monoclinic Rb3K2NpO6 [C2/m, #12] by r2SCAN meta-GGA -> electron density-of-states effective mass 39 mₑ, effective conduction band density of states (300 K) 6.1e+21 cm^-3, energy of the next conduction band above the lowest one 0.89 eV, hole effective mass mp* 5.9 mₑ, hole DOS mass mdh 12 mₑ, 300 K effective density of valence-band states NV 1.1e+21 cm^-3
triclinic ordered NiBr0.5Cl1.5 [P1, #1], P1 site ordering, fraction of unlike pairs = 36% by B3LYP -> computed band gap 2.5 eV
MgAlVO4 [Imma] by r2SCAN meta-GGA -> E_form -3.0 eV atom⁻¹
monoclinic Ba4PtAu2 [C2/m, #12] by r2SCAN meta-GGA -> second-order elastic constant C46 3.5 GPa